Calculated properties

| Compound | Symmetry | Theory | Result |
|---|---|---|---|
| PaTl₂Br₆ | P2₁/c, #14 | r2SCAN+rVV10 | vibrational free energy F_vib at T = 50 K 12 meV/atom; vibrational free energy F_vib at T = 100 K 0.0 meV/atom; vibrational free energy F_vib at T = 200 K -39 meV/atom; vibrational free energy F_vib at T = 298 K -89 meV/atom; vibrational free energy F_vib at T = 600 K -290 meV/atom; vibrational free energy F_vib at T = 1000 K -615 meV/atom |
| Ta₂Ca₄O₉ | P3̄c1, #165 | r²SCAN | vibrational free energy F_vib at T = 50 K 64 meV/atom; vibrational free energy F_vib at T = 100 K 63 meV/atom; vibrational free energy F_vib at T = 200 K 54 meV/atom; vibrational free energy F_vib at T = 298 K 37 meV/atom; vibrational free energy F_vib at T = 600 K -50 meV/atom; vibrational free energy F_vib at T = 1000 K -221 meV/atom |
| InYO₃ | P6₃cm, #185 | r²SCAN | vibrational free energy F_vib at T = 50 K 60 meV/atom; vibrational free energy F_vib at T = 100 K 58 meV/atom; vibrational free energy F_vib at T = 200 K 49 meV/atom; vibrational free energy F_vib at T = 298 K 31 meV/atom; vibrational free energy F_vib at T = 600 K -60 meV/atom; vibrational free energy F_vib at T = 1000 K -237 meV/atom |
| Ni₃TeO₈ | P2, #3 | r2SCAN+U | vibrational free energy F_vib at T = 50 K 73 meV/atom; vibrational free energy F_vib at T = 100 K 72 meV/atom; vibrational free energy F_vib at T = 200 K 66 meV/atom; vibrational free energy F_vib at T = 298 K 53 meV/atom; vibrational free energy F_vib at T = 600 K -21 meV/atom; vibrational free energy F_vib at T = 1000 K -175 meV/atom |
| Ag3VSeS3 | R3m | r2SCAN+rVV10 | vibrational free energy F_vib at T = 50 K 33 meV/atom; vibrational free energy F_vib at T = 100 K 27 meV/atom; vibrational free energy F_vib at T = 200 K 4 meV/atom; vibrational free energy F_vib at T = 298 K -29 meV/atom; vibrational free energy F_vib at T = 600 K -172 meV/atom; vibrational free energy F_vib at T = 1000 K -421 meV/atom |
| ZnCu₂F₈ | P2₁/c, #14 | r²SCAN | vibrational free energy F_vib at T = 50 K 55 meV/atom; vibrational free energy F_vib at T = 100 K 52 meV/atom; vibrational free energy F_vib at T = 200 K 40 meV/atom; vibrational free energy F_vib at T = 298 K 18 meV/atom; vibrational free energy F_vib at T = 600 K -85 meV/atom; vibrational free energy F_vib at T = 1000 K -279 meV/atom |
| Bi2O2(TeO3) | Aem2 | r2SCAN+rVV10 | vibrational free energy F_vib at T = 50 K 51 meV/atom; vibrational free energy F_vib at T = 100 K 48 meV/atom; vibrational free energy F_vib at T = 200 K 31 meV/atom; vibrational free energy F_vib at T = 298 K 6 meV/atom; vibrational free energy F_vib at T = 600 K -109 meV/atom; vibrational free energy F_vib at T = 1000 K -319 meV/atom |
| PtSe₂F | P1̄, #2 | r2SCAN+rVV10 | vibrational free energy F_vib at T = 50 K 33 meV/atom; vibrational free energy F_vib at T = 100 K 29 meV/atom; vibrational free energy F_vib at T = 200 K 10 meV/atom; vibrational free energy F_vib at T = 600 K -153 meV/atom; vibrational free energy F_vib at T = 1000 K -388 meV/atom |
| MgAg₂GeO₄ | I4̄, #82 | r²SCAN | vibrational free energy F_vib at T = 50 K 58 meV/atom; vibrational free energy F_vib at T = 100 K 54 meV/atom; vibrational free energy F_vib at T = 200 K 38 meV/atom; vibrational free energy F_vib at T = 298 K 14 meV/atom; vibrational free energy F_vib at T = 600 K -97 meV/atom; vibrational free energy F_vib at T = 1000 K -299 meV/atom |
| Sr6BiFe(BO3)6 | R-3 | r2SCAN+U | vibrational free energy F_vib at T = 50 K 85 meV/atom; vibrational free energy F_vib at T = 100 K 83 meV/atom; vibrational free energy F_vib at T = 200 K 73 meV/atom; vibrational free energy F_vib at T = 298 K 56 meV/atom; vibrational free energy F_vib at T = 600 K -29 meV/atom; vibrational free energy F_vib at T = 1000 K -194 meV/atom |
| RbOH·H₂O | Cmc2₁, #36 | r²SCAN | vibrational free energy F_vib at T = 50 K 175 meV/atom; vibrational free energy F_vib at T = 100 K 172 meV/atom; vibrational free energy F_vib at T = 200 K 160 meV/atom; vibrational free energy F_vib at T = 298 K 143 meV/atom; vibrational free energy F_vib at T = 600 K 64 meV/atom; vibrational free energy F_vib at T = 1000 K -83 meV/atom |
| VSi₂ | Fddd, #70 | r²SCAN | vibrational free energy F_vib at T = 50 K 58 meV/atom; vibrational free energy F_vib at T = 100 K 57 meV/atom; vibrational free energy F_vib at T = 200 K 50 meV/atom; vibrational free energy F_vib at T = 298 K 35 meV/atom; vibrational free energy F_vib at T = 600 K -49 meV/atom |
| vacancy-ordered double perovskite PtCs₂I₆ | - | r2SCAN+rVV10 | vibrational free energy F_vib at T = 50 K 12 meV/atom; vibrational free energy F_vib at T = 100 K 1 meV/atom; vibrational free energy F_vib at T = 200 K -37 meV/atom; vibrational free energy F_vib at T = 298 K -86 meV/atom; vibrational free energy F_vib at T = 600 K -283 meV/atom; vibrational free energy F_vib at T = 1000 K -605 meV/atom |
| pabstite (SnBaSi₃O₉) | - | r²SCAN | vibrational free energy F_vib at T = 50 K 88 meV/atom; vibrational free energy F_vib at T = 100 K 87 meV/atom; vibrational free energy F_vib at T = 200 K 79 meV/atom; vibrational free energy F_vib at T = 298 K 64 meV/atom; vibrational free energy F_vib at T = 600 K -12 meV/atom; vibrational free energy F_vib at T = 1000 K -164 meV/atom |
| In₂ZnSe₄ | P4̄2m, #111 | r2SCAN+rVV10 | vibrational free energy F_vib at T = 50 K 25 meV/atom; vibrational free energy F_vib at T = 100 K 19 meV/atom; vibrational free energy F_vib at T = 200 K -5 meV/atom; vibrational free energy F_vib at T = 298 K -40 meV/atom; vibrational free energy F_vib at T = 600 K -192 meV/atom; vibrational free energy F_vib at T = 1000 K -453 meV/atom |
| RhO₂H | Pmn2₁, #31 | r²SCAN | vibrational free energy F_vib at T = 50 K 132 meV/atom; vibrational free energy F_vib at T = 100 K 132 meV/atom; vibrational free energy F_vib at T = 200 K 128 meV/atom; vibrational free energy F_vib at T = 298 K 119 meV/atom; vibrational free energy F_vib at T = 600 K 66 meV/atom; vibrational free energy F_vib at T = 1000 K -50 meV/atom |
| Sr₂S₂O₇ | Cm, #8 | r²SCAN | vibrational free energy F_vib at T = 50 K 81 meV/atom; vibrational free energy F_vib at T = 100 K 78 meV/atom; vibrational free energy F_vib at T = 200 K 67 meV/atom; vibrational free energy F_vib at T = 298 K 48 meV/atom; vibrational free energy F_vib at T = 600 K -43 meV/atom; vibrational free energy F_vib at T = 1000 K -215 meV/atom |
| TiBO₃ | C2/c, #15 | r2SCAN+U | vibrational free energy F_vib at T = 50 K 101 meV/atom; vibrational free energy F_vib at T = 100 K 100 meV/atom; vibrational free energy F_vib at T = 200 K 95 meV/atom; vibrational free energy F_vib at T = 298 K 85 meV/atom; vibrational free energy F_vib at T = 600 K 24 meV/atom; vibrational free energy F_vib at T = 1000 K -108 meV/atom |
| 4H-SnSe₂ | - | r2SCAN+rVV10 | vibrational free energy F_vib at T = 50 K 25 meV/atom; vibrational free energy F_vib at T = 100 K 20 meV/atom; vibrational free energy F_vib at T = 200 K -4 meV/atom; vibrational free energy F_vib at T = 298 K -38 meV/atom; vibrational free energy F_vib at T = 600 K -187 meV/atom; vibrational free energy F_vib at T = 1000 K -445 meV/atom |
| Ta₄MnS₈ | P6₃/mmc, #194 | r²SCAN | vibrational free energy F_vib at T = 50 K 45 meV/atom; vibrational free energy F_vib at T = 100 K 43 meV/atom; vibrational free energy F_vib at T = 200 K 30 meV/atom; vibrational free energy F_vib at T = 298 K 7 meV/atom; vibrational free energy F_vib at T = 600 K -101 meV/atom; vibrational free energy F_vib at T = 1000 K -304 meV/atom |
| BiCa₄NTe | Cmcm, #63 | r2SCAN+rVV10 | vibrational free energy F_vib at T = 50 K 33 meV/atom; vibrational free energy F_vib at T = 100 K 28 meV/atom; vibrational free energy F_vib at T = 200 K 9 meV/atom; vibrational free energy F_vib at T = 298 K -22 meV/atom; vibrational free energy F_vib at T = 600 K -157 meV/atom; vibrational free energy F_vib at T = 1000 K -395 meV/atom |
| VCaSi₂O₆ | C2/c, #15 | r2SCAN+U | vibrational free energy F_vib at T = 50 K 87 meV/atom; vibrational free energy F_vib at T = 100 K 86 meV/atom; vibrational free energy F_vib at T = 200 K 80 meV/atom; vibrational free energy F_vib at T = 298 K 68 meV/atom; vibrational free energy F_vib at T = 600 K -3 meV/atom; vibrational free energy F_vib at T = 1000 K -148 meV/atom |
| InSe | Pnnm, #58 | r2SCAN+rVV10 | vibrational free energy F_vib at T = 50 K 22 meV/atom; vibrational free energy F_vib at T = 100 K 16 meV/atom; vibrational free energy F_vib at T = 200 K -11 meV/atom; vibrational free energy F_vib at T = 298 K -49 meV/atom; vibrational free energy F_vib at T = 600 K -209 meV/atom; vibrational free energy F_vib at T = 1000 K -481 meV/atom |
| AlZn₂CuTe₄ | I4̄2m, #121 | r2SCAN+rVV10 | vibrational free energy F_vib at T = 50 K 26 meV/atom; vibrational free energy F_vib at T = 100 K 20 meV/atom; vibrational free energy F_vib at T = 200 K -4 meV/atom; vibrational free energy F_vib at T = 298 K -39 meV/atom; vibrational free energy F_vib at T = 600 K -190 meV/atom; vibrational free energy F_vib at T = 1000 K -449 meV/atom |
| OsTe₂ | Pnnm, #58 | r²SCAN | vibrational free energy F_vib at T = 50 K 29 meV/atom; vibrational free energy F_vib at T = 100 K 25 meV/atom; vibrational free energy F_vib at T = 200 K 7 meV/atom; vibrational free energy F_vib at T = 298 K -23 meV/atom; vibrational free energy F_vib at T = 600 K -158 meV/atom; vibrational free energy F_vib at T = 1000 K -397 meV/atom |
| BiGa₄As₃ | Amm2, #38 | r2SCAN+rVV10 | vibrational free energy F_vib at T = 50 K 29 meV/atom; vibrational free energy F_vib at T = 100 K 25 meV/atom; vibrational free energy F_vib at T = 200 K 4 meV/atom; vibrational free energy F_vib at T = 298 K -28 meV/atom; vibrational free energy F_vib at T = 600 K -168 meV/atom; vibrational free energy F_vib at T = 1000 K -414 meV/atom |
| ScNi₂SbO₆ | R3, #146 | r2SCAN+U | vibrational free energy F_vib at T = 50 K 69 meV/atom; vibrational free energy F_vib at T = 100 K 68 meV/atom; vibrational free energy F_vib at T = 200 K 61 meV/atom; vibrational free energy F_vib at T = 298 K 48 meV/atom; vibrational free energy F_vib at T = 600 K -31 meV/atom; vibrational free energy F_vib at T = 1000 K -190 meV/atom |
| SnHfBa₂O₆ | Fm3̄m, #225 | r²SCAN | vibrational free energy F_vib at T = 50 K 54 meV/atom; vibrational free energy F_vib at T = 100 K 52 meV/atom; vibrational free energy F_vib at T = 200 K 40 meV/atom; vibrational free energy F_vib at T = 298 K 19 meV/atom; vibrational free energy F_vib at T = 600 K -84 meV/atom; vibrational free energy F_vib at T = 1000 K -276 meV/atom |
| NbCrBa₂O₆ | P6₃/mmc, #194 | r2SCAN+U | vibrational free energy F_vib at T = 50 K 60 meV/atom; vibrational free energy F_vib at T = 100 K 58 meV/atom; vibrational free energy F_vib at T = 200 K 47 meV/atom; vibrational free energy F_vib at T = 298 K 29 meV/atom; vibrational free energy F_vib at T = 600 K -65 meV/atom; vibrational free energy F_vib at T = 1000 K -246 meV/atom |
| ZrMnBa₂O₆ | Fm3̄m, #225 | r2SCAN+U | vibrational free energy F_vib at T = 50 K 58 meV/atom; vibrational free energy F_vib at T = 100 K 57 meV/atom; vibrational free energy F_vib at T = 200 K 47 meV/atom; vibrational free energy F_vib at T = 298 K 29 meV/atom; vibrational free energy F_vib at T = 600 K -63 meV/atom; vibrational free energy F_vib at T = 1000 K -242 meV/atom |
| PbI₂O₆ | Pbcn, #60 | r2SCAN+rVV10 | vibrational free energy F_vib at T = 50 K 58 meV/atom; vibrational free energy F_vib at T = 100 K 54 meV/atom; vibrational free energy F_vib at T = 200 K 40 meV/atom; vibrational free energy F_vib at T = 298 K 17 meV/atom; vibrational free energy F_vib at T = 600 K -91 meV/atom; vibrational free energy F_vib at T = 1000 K -289 meV/atom |
| MgBiIO₆ | P312, #149 | r²SCAN | vibrational free energy F_vib at T = 50 K 69 meV/atom; vibrational free energy F_vib at T = 100 K 67 meV/atom; vibrational free energy F_vib at T = 200 K 58 meV/atom; vibrational free energy F_vib at T = 298 K 41 meV/atom; vibrational free energy F_vib at T = 600 K -45 meV/atom; vibrational free energy F_vib at T = 1000 K -213 meV/atom |